| compound | symmetry | method | result |
|---|---|---|---|
| Ca3AlSi3 | C2/m | r2SCAN meta-GGA | imaginary dielectric function ε2 (interband only) at 3 eV 16; imaginary dielectric function ε2 (interband only) at 5 eV 6.6 |
| Y4PNSe2 | P2/m, monoclinic | r2SCAN meta-GGA | imaginary dielectric function ε2 (interband only) at 3 eV 5.0; imaginary dielectric function ε2 (interband only) at 5 eV 7.7 |
| SrPd3Zn9 | C2/m | r2SCAN meta-GGA | imaginary dielectric function ε2 (interband only) at 3 eV 8.0; imaginary dielectric function ε2 (interband only) at 5 eV 4.9 |
| Y5PbTe4 | I4/m, tetragonal | r2SCAN+rVV10 | imaginary dielectric function ε2 (interband only) at 3 eV 6.3; imaginary dielectric function ε2 (interband only) at 5 eV 8.2 |
| Hf2O | Pnnm | r2SCAN meta-GGA | imaginary dielectric function ε2 (interband only) at 3 eV 11; imaginary dielectric function ε2 (interband only) at 5 eV 9.6 |
| InPdRhBa6 | P312, trigonal | r2SCAN meta-GGA | imaginary dielectric function ε2 (interband only) at 0.5 eV 44; imaginary dielectric function ε2 (interband only) at 0.75 eV 35; imaginary dielectric function ε2 (interband only) at 1 eV 19; imaginary dielectric function ε2 (interband only) at 1.25 eV 15; imaginary dielectric function ε2 (interband only) at 1.5 eV 13; imaginary dielectric function ε2 (interband only) at 2 eV 9.3 |
| Zr5Pb3Ge | P63/mcm | r2SCAN meta-GGA | imaginary dielectric function ε2 (interband only) at 3 eV 17; imaginary dielectric function ε2 (interband only) at 5 eV 13 |
| Rh4Zn3Ga | P4/mmm | r2SCAN meta-GGA | imaginary dielectric function ε2 (interband only) at 0.5 eV 20; imaginary dielectric function ε2 (interband only) at 0.75 eV 14; imaginary dielectric function ε2 (interband only) at 1 eV 13; imaginary dielectric function ε2 (interband only) at 1.25 eV 11; imaginary dielectric function ε2 (interband only) at 1.5 eV 10; imaginary dielectric function ε2 (interband only) at 2 eV 13 |
| B2 TiPt | Pm-3m | r2SCAN meta-GGA | imaginary dielectric function ε2 (interband only) at 0.5 eV 79; imaginary dielectric function ε2 (interband only) at 0.75 eV 57; imaginary dielectric function ε2 (interband only) at 1 eV 31; imaginary dielectric function ε2 (interband only) at 1.25 eV 16; imaginary dielectric function ε2 (interband only) at 1.5 eV 7.0; imaginary dielectric function ε2 (interband only) at 2 eV 4.8 |
| Ti2InC | R3m | r2SCAN meta-GGA | imaginary dielectric function ε2 (interband only) at 0.5 eV 40; imaginary dielectric function ε2 (interband only) at 0.75 eV 42; imaginary dielectric function ε2 (interband only) at 1 eV 29; imaginary dielectric function ε2 (interband only) at 1.25 eV 22; imaginary dielectric function ε2 (interband only) at 1.5 eV 18; imaginary dielectric function ε2 (interband only) at 2 eV 18 |
| LaB2C | Pbam, orthorhombic | r2SCAN meta-GGA | imaginary dielectric function ε2 (interband only) at 0.5 eV 34; imaginary dielectric function ε2 (interband only) at 0.75 eV 28; imaginary dielectric function ε2 (interband only) at 1 eV 22; imaginary dielectric function ε2 (interband only) at 1.25 eV 19; imaginary dielectric function ε2 (interband only) at 1.5 eV 15; imaginary dielectric function ε2 (interband only) at 2 eV 11 |
| LaNi2SnN | Cmcm | r2SCAN meta-GGA | imaginary dielectric function ε2 (interband only) at 0.5 eV 44; imaginary dielectric function ε2 (interband only) at 0.75 eV 32; imaginary dielectric function ε2 (interband only) at 1 eV 28; imaginary dielectric function ε2 (interband only) at 1.25 eV 30; imaginary dielectric function ε2 (interband only) at 1.5 eV 22; imaginary dielectric function ε2 (interband only) at 2 eV 13 |
| Co8Fe | I4/mmm, tetragonal | r2SCAN meta-GGA | imaginary dielectric function ε2 (interband only) at 0.5 eV 52; imaginary dielectric function ε2 (interband only) at 0.75 eV 30; imaginary dielectric function ε2 (interband only) at 1 eV 24; imaginary dielectric function ε2 (interband only) at 1.25 eV 21; imaginary dielectric function ε2 (interband only) at 1.5 eV 22; imaginary dielectric function ε2 (interband only) at 2 eV 22 |
| SrCaPt2Zn | Imm2 | r2SCAN meta-GGA | imaginary dielectric function ε2 (interband only) at 0.5 eV 25; imaginary dielectric function ε2 (interband only) at 0.75 eV 24; imaginary dielectric function ε2 (interband only) at 1 eV 25; imaginary dielectric function ε2 (interband only) at 1.25 eV 14; imaginary dielectric function ε2 (interband only) at 1.5 eV 11; imaginary dielectric function ε2 (interband only) at 2 eV 9.6 |
| ZnAg2Ba6 | Fmmm, orthorhombic | r2SCAN+rVV10 | imaginary dielectric function ε2 (interband only) at 0.5 eV 19; imaginary dielectric function ε2 (interband only) at 0.75 eV 21; imaginary dielectric function ε2 (interband only) at 1 eV 27; imaginary dielectric function ε2 (interband only) at 1.25 eV 26; imaginary dielectric function ε2 (interband only) at 1.5 eV 16; imaginary dielectric function ε2 (interband only) at 2 eV 7.1 |
| PdCaSi | P2_13, cubic | r2SCAN meta-GGA | imaginary dielectric function ε2 (interband only) at 0.5 eV 34; imaginary dielectric function ε2 (interband only) at 0.75 eV 45; imaginary dielectric function ε2 (interband only) at 1 eV 40; imaginary dielectric function ε2 (interband only) at 1.25 eV 25; imaginary dielectric function ε2 (interband only) at 1.5 eV 20; imaginary dielectric function ε2 (interband only) at 2 eV 18 |
| AlAgMg14 | P4/mmm, tetragonal | r2SCAN meta-GGA | imaginary dielectric function ε2 (interband only) at 3 eV 2.8; imaginary dielectric function ε2 (interband only) at 5 eV 0.62 |
| Zn3Cu2 | Imma, orthorhombic | r2SCAN meta-GGA | imaginary dielectric function ε2 (interband only) at 0.5 eV 97; imaginary dielectric function ε2 (interband only) at 0.75 eV 51; imaginary dielectric function ε2 (interband only) at 1 eV 36; imaginary dielectric function ε2 (interband only) at 1.25 eV 29; imaginary dielectric function ε2 (interband only) at 1.5 eV 28; imaginary dielectric function ε2 (interband only) at 2 eV 11 |
| Y2RuInC | P4/mmm | r2SCAN meta-GGA | imaginary dielectric function ε2 (interband only) at 0.5 eV 31; imaginary dielectric function ε2 (interband only) at 0.75 eV 22; imaginary dielectric function ε2 (interband only) at 1 eV 19; imaginary dielectric function ε2 (interband only) at 1.25 eV 18; imaginary dielectric function ε2 (interband only) at 1.5 eV 20; imaginary dielectric function ε2 (interband only) at 2 eV 19 |
| Sn3In3Au4 | Cm, monoclinic | r2SCAN meta-GGA | imaginary dielectric function ε2 (interband only) at 3 eV 9.2; imaginary dielectric function ε2 (interband only) at 5 eV 4.1 |
| MgRuBi | P4/nmm | r2SCAN meta-GGA | imaginary dielectric function ε2 (interband only) at 0.5 eV 6.0; imaginary dielectric function ε2 (interband only) at 0.75 eV 6.8; imaginary dielectric function ε2 (interband only) at 1 eV 10; imaginary dielectric function ε2 (interband only) at 1.25 eV 14; imaginary dielectric function ε2 (interband only) at 1.5 eV 12; imaginary dielectric function ε2 (interband only) at 2 eV 13 |
| Mg2PdGa8 | P4/mmm | r2SCAN meta-GGA | imaginary dielectric function ε2 (interband only) at 3 eV 11; imaginary dielectric function ε2 (interband only) at 5 eV 3.2 |
| Bi4Rh | P4/nbm, tetragonal | r2SCAN+rVV10 | imaginary dielectric function ε2 (interband only) at 3 eV 23; imaginary dielectric function ε2 (interband only) at 5 eV 7.0 |
| Sc5GaGe2 | I4/mcm | r2SCAN meta-GGA | imaginary dielectric function ε2 (interband only) at 3 eV 10; imaginary dielectric function ε2 (interband only) at 5 eV 9.3 |